Calculated properties

r2SCAN+rVV10 predicts that amorphous In-Mg-Ge-O (cation ratio In:Mg:Ge = 66:29:5) (remark: a learned potential made the glass; this method failed its lab check; its conductivities tend to be low) has a κ_AF at 300 K of 0.784 W m-1 K-1 and a 300 K thermal diffusivity of 0.311 mm²/s.
PBEsol predicts that BaSr3O4 (space group Cmmm) has a frequency of the lowest Γ-point optical mode (negative values denote imaginary frequencies) of 83.78 cm^-1, a lattice thermal conductivity at 300 K, averaged over x, y and z of 3.687 W m-1 K-1 and an average lattice thermal conductivity of the isotopically pure crystal at 300 K of 3.691 W m-1 K-1.
PBEsol gives Ba8AuIn2(001) surface (space group C2/m) (d_slab = 15.1 Å) a γ_surf of 0.53 J/m2.
r2SCAN predicts that AgZn2F5 (space group Cmcm) has a dimensionless Fröhlich coupling strength for electrons of 3.29, a polaron binding energy E_pol (electron) of 145 meV, an electron polaron effective mass of 0.95 m0 and an averaged LO-phonon energy E_LO of 42 meV.
PBEsol predicts that GeSiS4 (space group I-4) (remark: without LO-TO splitting) has a highest phonon wavenumber at q = 0 (without LO–TO splitting) of 523 cm^-1.
r2SCAN gives YCu8Zn3 (space group P3m1) a width of the photon-energy range with hyperbolic dispersion of 0.00 eV and a ⟨ε_2^inter⟩ (800–2500 nm) of 57.
r2SCAN predicts that Sc6OsBi2 (space group P-62m) has a phonon-limited resistivity at 300 K along the most conductive direction (r2SCAN) of 225.87 μΩ cm, a r2SCAN electrical resistivity anisotropy ratio (max/min) of 1.34, a r2SCAN electron-phonon resistivity at 77 K in the Ziman approximation of 54.57 μΩ cm, a temperature coefficient of the phonon-limited resistivity at 300 K in r2SCAN of 0.349 % per K, a r2SCAN Drude scattering time τ at 300 K of 4.7 fs and a plasma energy ħω_p (r2SCAN) of 1.95 eV.
r2SCAN linear response gives LaIr2O6 (space group P-31m) a θ_CW (linear response) of 724 K, a magnon velocity from linear response of 15.8 km s⁻¹ and a mean-field T_N from linear-response exchange constants of 775 K.